{"compound": "GaSiPN4", "space_group": "#24", "method": "r²SCAN", "volume of the conventional unit cell (28 atoms) [Å³]": 277.8}
{"compound": "TaMnPtRh", "space_group": "I-4m2", "method": "GGA-PBEsol", "volume of the conventional unit cell [Å³]": 114.9, "number of formula units Z": 2, "volume per atom [Å³]": 14.37}
{"compound": "PbZnLi2O4", "space_group": "#121", "method": "r²SCAN", "volume of the conventional unit cell [Å³]": 194.9, "number of formula units Z": 2}
{"compound": "Ti3CsO6", "space_group": "#71", "method": "r²SCAN", "volume of the conventional unit cell (40 atoms) [Å³]": 590.0}
{"compound": "GaCu2Zr", "space_group": "#225", "method": "GGA-PBEsol", "volume of the conventional unit cell (Z = 4) [Å³]": 232.2, "volume per atom [Å³]": 14.51}
{"compound": "HfZrTaN3", "space_group": "C2/c", "method": "GGA-PBEsol", "volume of the conventional unit cell [Å³]": 268.3, "number of formula units Z": 4}
{"compound": "C10H2Br2O2S2", "space_group": "C2/c", "method": "r²SCAN+D3(BJ)", "volume of the conventional unit cell (144 atoms) [Å³]": 2091}
{"compound": "U(BH4)4", "space_group": "Cmcm", "method": "r²SCAN+rVV10", "volume of the conventional unit cell (Z = 4) [Å³]": 712.3, "volume per atom [Å³]": 8.480}
{"compound": "NiPdBa2Sb2", "space_group": "#187", "method": "r²SCAN", "volume of the conventional unit cell (Z = 1) [Å³]": 175.8}
{"compound": "silver chloride", "space_group": "#194", "method": "SevenNet-l3i5 (machine-learned potential)", "volume of the conventional unit cell (4 atoms) [Å³]": 104.9}
{"compound": "Ge3Sn", "space_group": "#225", "method": "SevenNet-l3i5 (machine-learned potential)", "volume of the conventional unit cell [Å³]": 344.7, "number of formula units Z": 4}
{"compound": "SmRu2Si2", "space_group": "I4/mmm", "method": "GGA-PBE", "volume of the conventional unit cell (Z = 2) [Å³]": 171.5, "volume per atom [Å³]": 17.15}
{"compound": "ZrO2H2S", "space_group": "#99", "method": "r²SCAN+rVV10", "volume of the conventional unit cell [Å³]": 69.42, "number of atoms in the cell": 6, "volume per atom [Å³]": 11.57}
{"compound": "AlHfC2", "space_group": "#123", "method": "SCAN", "volume of the conventional unit cell (Z = 1) [Å³]": 44.97}
{"compound": "Zr2Pb2N3F3", "space_group": "#47", "method": "GGA-PBEsol", "volume of the conventional unit cell (Z = 1) [Å³]": 149.3, "volume per atom [Å³]": 14.94}
{"compound": "Al2GaPtCa", "space_group": "#107", "method": "GGA-PBEsol", "volume of the conventional unit cell (10 atoms) [Å³]": 189.4}